When Li2CoTi4O4(AsO4)4 (P1) is calculated with r2SCAN+U (remark: the magnetic order is undecided), the magnetization M is 0.10 μB per atom.

We ran r2SCAN+rVV10 with HSE06 band edges on the ML SnS2/Bi(01-12) interface (remark: this method failed a lab check: a barrier's change between two contacts, against spectra) and found that its barrier height Φ_Bn is 0.229 eV and its barrier height Φ_Bp is 2.234 eV.

We ran LDA on Ag3CuBr8 (R-3m) and found that its DOS near E_F (about ±0.4 eV) is 0.792 states/eV per atom.

When LaRhIn2 (Cmcm) is calculated with HSE, the DOS near E_F (about ±0.4 eV) is 0.367 states/eV per atom.

When Mg8NiIr2 (C2/m) is calculated with r²SCAN, the avg. Bader vol. (Mg) is 6.7 Å^3, the avg. Bader vol. (Ni) is 41.5 Å^3 and the avg. Bader vol. (Ir) is 48.4 Å^3.

We ran the RPA on formation and cohesion (on r2SCAN's orbitals) on Ti2PbC MAX phase (remark: from hcp Ti) and found that its energy of formation from the elements within the RPA is -0.633 eV atom⁻¹.

We ran r²SCAN on CaPb5 (P-3m1) and found that its bulk modulus is 43 GPa.

We ran HSE06 + spin-orbit coupling on valence-band holes in Ba2AuAs (Fm-3m) and found that its Seebeck coefficient S at T = 300 K and doping concentration 1e+18 cm⁻³ is 534 uV/K, its Seebeck coefficient S at T = 300 K and doping concentration 1e+19 cm⁻³ is 337 uV/K, its Seebeck coefficient S at T = 300 K and doping concentration 1e+20 cm⁻³ is 156 uV/K and its Seebeck coefficient S at T = 300 K and doping concentration 1e+21 cm⁻³ is 72 uV/K.

We ran r2SCAN+rVV10 on magnesium tungstate (C2/c) (at 300 K) and found that its median phonon MFP for thermal transport is 26 nm, its median group speed of heat-conducting phonon modes is 2.7 km/s and its τ_median of heat-conducting phonons is 8.5 ps.

When Ta2NiO4Se2 (Pm) is calculated with r2SCAN+rVV10, the volume is 14.9 Å³ per atom.

When Zr2RhAl3 (R-3m) is calculated with r²SCAN, the electric field gradient V_zz at Zr is -0.26 ×10²¹ V/m², the Zr quadrupolar asymmetry parameter η_Q is 0.00, the absolute value of the nuclear quadrupole coupling constant of zirconium is 1.11 MHz, the highest zero-field quadrupole resonance frequency of the Zr nuclei is 0.332 MHz, the electric field gradient V_zz at Rh is 4.81 ×10²¹ V/m² and the Rh quadrupolar asymmetry parameter η_Q is 0.00.

We ran r²SCAN on CaPt7Bi2P2 (I4/mmm) and found that its calcium 3d density of states at the Fermi energy per eV per calcium atom is 0.30, its platinum 5d density of states at the Fermi energy per eV per platinum atom is 0.25, its bismuth 6s density of states at the Fermi energy per eV per bismuth atom is 0.055, its bismuth 6p density of states at the Fermi energy per eV per bismuth atom is 0.52 and its phosphorus 3p density of states at the Fermi energy per eV per phosphorus atom is 0.43.

We ran rMS-RPBEl on PtNi3Al4 (Im-3m) and found that its DOS near E_F (about ±0.2 eV) is 0.397 states/eV per atom.

We ran r²SCAN on ScMgIr2Ga2 (P-3m1) and found that its absolute value of the nuclear quadrupole coupling constant of magnesium is 6.39 MHz, its highest zero-field quadrupole resonance frequency of the Mg nuclei is 1.92 MHz, its electric field gradient V_zz at Ga is 8.80 ×10²¹ V/m², its Ga quadrupolar asymmetry parameter η_Q is 0.00, its absolute value of the nuclear quadrupole coupling constant of gallium is 36.4 MHz and its highest zero-field quadrupole resonance frequency of the Ga nuclei is 18.2 MHz.

We ran r²SCAN on the (211) surface of ZrTc (Pm-3m) and found that its vacuum work function is 3.72 eV.

When Ra2FePuO6 (Fm-3m) is calculated with r2SCAN+U, the magnetization M is 0.80 μB per atom.

We ran GGA-PBEsol on CsAlS2 (Ama2) and found that its heat of formation is -1.34 eV atom⁻¹.

We ran r²SCAN on MnAuAl2 (P4/mmm) and found that its manganese 3d density of states at the Fermi energy per eV per manganese atom is 0.63, its gold 5d density of states at the Fermi energy per eV per gold atom is 0.084 and its aluminum 3p density of states at the Fermi energy per eV per aluminum atom is 0.21.

When Mg2Mn3TiS8 (C2/m) is calculated with r²SCAN, the bulk modulus is 71 GPa.

We ran r2SCAN shifted to the HSE06 gap on Fr2RbNbF6 (Fm-3m) and found that its refractive index extrapolated to infinite wavelength is 1.55, its high-frequency relative permittivity is 2.40, its 589 nm refractive index is 1.56, its direct absorption onset at α = 1 μm⁻¹ is 4.05 eV, its calculated absorption onset energy minus bandgap is 1.87 eV and its direct absorption onset at α = 10 μm⁻¹ is 8.59 eV.

We ran DD-RSH-CAM on Pd_i in Li2PdO2 (Immm) and found that its (2-/-) thermodynamic transition level above the valence band edge is 3.70 eV and its (2-/-) thermodynamic transition level below the conduction band edge is 1.15 eV.

When MgZn4S5 (P3m1) is calculated with r2SCAN shifted to the HSE06 gap, the refractive index extrapolated to infinite wavelength is 2.22, the high-frequency relative permittivity is 4.91, the 589 nm refractive index is 2.30, the birefringence in the long-wavelength limit is 0.008, the Δn at 589 nm is 0.008 and the Abbe no. is 21.

When Cu5AgZn6 (Cmmm) is calculated with r²SCAN, the stiffness matrix element C44 is 83.3 GPa, the stiffness matrix element C55 is 87.5 GPa and the stiffness matrix element C66 is 44.3 GPa.

When CdTl4P4Se (R3m) is calculated with GGA-PBEsol, the calculated band-gap energy is 0.00 eV.

We ran r²SCAN on PdPt5Zn2 (Pbam) and found that its imaginary part of the interband dielectric function at 0.5 eV is 61, its imaginary part of the interband dielectric function at 0.75 eV is 43, its imaginary part of the interband dielectric function at 1 eV is 41, its imaginary part of the interband dielectric function at 1.25 eV is 35, its imaginary part of the interband dielectric function at 1.5 eV is 28 and its imaginary part of the interband dielectric function at 2 eV is 25.

We ran HSE on CaCd2ZnTe4 (R3m) and found that its volume is 35.8 Å³ per atom.

We ran r²SCAN on Na4HgTl3 (P-4m2) and found that its color coordinate L* is 87, its a* coordinate in CIELAB color space is -2, its CIELAB b* is 6 and its chroma C* is 7.

When Sr4BiNTe (I4mm) is calculated with r2SCAN+rVV10, the root mean square atomic displacement (Sr, ∥ c, 298 K) is 0.112 Å, the root-mean-square displacement of strontium perpendicular to the c axis at 298 K is 0.110 Å, the root mean square atomic displacement (Bi, ∥ c, 298 K) is 0.094 Å, the root-mean-square displacement of bismuth perpendicular to the c axis at 298 K is 0.104 Å, the root mean square atomic displacement (N, ∥ c, 298 K) is 0.124 Å and the root-mean-square displacement of nitrogen perpendicular to the c axis at 298 K is 0.087 Å.

When Cm3SiS6Cl (P2_1) is calculated with r²SCAN, the calculated band-gap energy is 2.23 eV.

We ran r2SCAN+rVV10 on C22H24CoN4O8 (P-1) and found that its heat of formation is -0.36 eV atom⁻¹.

We ran DD-RSH-CAM with spin-orbit coupling on chalcopyrite silver indium sulfide and found that its calculated DD-RSH-CAM direct–fundamental gap difference E_g,dir − E_g is 0.00 eV.

When Sb6O7(SO4)2 (Ccc2) is calculated with r²SCAN, the modulus of elasticity in shear is 23.9 GPa, the Young's modulus E is 60.1 GPa, the Poisson ratio is 0.26, the calculated density is 5.04 g/cm3, the bulk modulus of elasticity is 41.4 GPa and the universal anisotropic index is 0.43.